Computed values

amorphous Ge₀.₄₉Se₀.₃₉Sb₀.₁₂ / r²SCAN+rVV10 (remark: a learned potential made the glass; this method failed its lab check; its conductivities tend to be low) / Allen-Feldman thermal conductivity at 300 K 0.204 W m⁻¹ K⁻¹ / thermal diffusivity α at 300 K 0.138 mm²/s
tetrafluorogermane in I4̄3m, cubic, pressure: 2 GPa / DD-RSH-CAM / theoretical electronic band gap 13.3 eV
BiFeIrO6 in P-31c, (10-10) surface, ending in BiO2 (out of BiIrO4) over IrO2 (out of BiIrO4) and 2 O / DFT-r2SCAN / work function Φ 4.8 eV
CaYIn₄O₈ in R3m, rhombohedral / DFT-r2SCAN / mean Bader atomic volume of calcium 13.7 Å3 / mean Bader atomic volume of yttrium 12.3 Å3 / mean Bader atomic volume of indium 14.1 Å3 / mean Bader atomic volume of oxygen 15.3 Å3
LaPdAs in P63/mmc / DFT-r2SCAN / σ_abs/V for a small spherical nanoparticle in water at λ = 400–700 nm 13 μm²/μm³ / σ_abs/V for a small spherical nanoparticle in water at λ = 700–1350 nm 1.6 μm²/μm³
Ta2Ru3Sn2 in R3m / r²SCAN+SOC (remark: The undoped crystal's own electrons and holes change the coefficient by 10 μV/K or more up to 10¹⁹ per cm³ at 600 K and up to 10¹⁹ at 900 K, and the second set's often at heavier doping and lower temperature too. Those values hang on the gap, and on giving electrons and holes the same relaxation time. HSE06 gives these bands a gap of 0.84 eV) / undoped conductivity σ divided by scattering time τ at 300 K 0.00031 ×10¹⁸ per Ω m s / undoped conductivity σ divided by scattering time τ at 600 K 0.083 ×10¹⁸ per Ω m s / undoped conductivity σ divided by scattering time τ at 900 K 0.68 ×10¹⁸ per Ω m s
Li2NiGaO4 in P2/m / r²SCAN+U / V/N 9 Å³/atom
Sr₂Pd₄Sn₃Bi in P4̄m2, tetragonal / DFT-r2SCAN / absolute value of eQV_zz/h at the bismuth nucleus 449 MHz / Bi NQR frequency ν_NQR (highest line) 74.8 MHz
YPd₂Si₂ (101) in I4/mmm, tetragonal, outermost layer a half layer of Y, subsurface Pd / DFT-r2SCAN / isotropic surface stress f (tensile positive) 0.8 N/m
CrGeNbO₆ in P4₂nm, tetragonal / r²SCAN+U / electron occupation of the 4d subshell per niobium atom 2.4 / mean energy of the filled niobium 4d states measured from the valence band edge -4.66 eV / electron occupation of the 2p subshell per oxygen atom 4.9 / mean energy of the filled oxygen 2p states measured from the valence band edge -3.46 eV
C₂H₂Cl₂N₂PbS₂ in P2₁2₁2₁, orthorhombic / r²SCAN+rVV10 / modulus of elasticity in shear 10.0 GPa / Young's modulus (Y) 25.7 GPa / lateral contraction ratio ν 0.28 / D_calc 3.53 g cm⁻³ / bulk modulus B 19.1 GPa / Ranganathan–Ostoja-Starzewski anisotropy index 0.29
MoPt₂GeSi₂ in Pmc2₁, orthorhombic / DFT-r2SCAN / theoretical band-gap energy (incl. SOC) 0.00 eV
YAuF6 in Pna21 / r²SCAN+rVV10 / V/N 15 Å³/atom
potassium hexafluoropalladate(IV) in P3̄m1, trigonal, hole transport / HSE06+SOC (remark: The holes are so heavy that they may hop rather than move in bands, which the calculation assumes) / S at carrier concentration 1e+18 cm⁻³ and T = 900 K 863 μV/K / S at carrier concentration 1e+19 cm⁻³ and T = 900 K 664 μV/K / S at carrier concentration 1e+20 cm⁻³ and T = 900 K 466 μV/K / S at carrier concentration 1e+21 cm⁻³ and T = 900 K 266 μV/K
Rh₃Cd₂Sb in P3̄m1, trigonal / r²SCAN+D3(BJ)-ATM+SOC / D(E) averaged from about 0.2 eV below to about 0.2 eV above EF 0.613 states/eV per atom
Ni₂Cu₃Al₃ (101̄0) in P6̄2m, hexagonal, 16.8 Å slab / MACE-MPA-0 (machine-learned potential) / surface energy σ 1.8 J/m^2